First-principles data

Q: What does HSE06 give for BaNiSi2 in R3m?
A: The unit-cell volume (hexagonal axes, 12 atoms) is 247.6 Å³.

Task: estimate the r²SCAN result for La2W2N5 in P4/mmm.
Answer: unit-cell volume 122.4 Å³, number of atoms in the cell 9 and volume per atom 13.60 Å³

Task: estimate the r²SCAN result for Ba3ZnGe2O8 in P-3m1.
Answer: unit-cell volume 210.0 Å³ and number of atoms in the cell 14

Q: What does r²SCAN give for La2Y2Ge2O in I4/mmm?
A: The unit-cell volume is 343.4 Å³ and the number of atoms in the cell is 14.

Q: What does PBEsol give for rutile-type manganese(II) fluoride?
A: The unit-cell volume is 78.38 Å³ and the number of formula units Z is 2.

Task: estimate the r²SCAN result for rubidium hexafluoroarsenate (RbAsF6) in R-3.
Answer: unit-cell volume (hexagonal axes) 360.7 Å³ and number of atoms in the cell 24

Task: estimate the PBEsol+U result for Mg2NiO3 in Immm.
Answer: unit-cell volume 108.8 Å³ and number of atoms in the cell 12

Task: estimate the rev-vdW-DF2 result for Ba2P in Fm-3m.
Answer: unit-cell volume (12 atoms) 441.2 Å³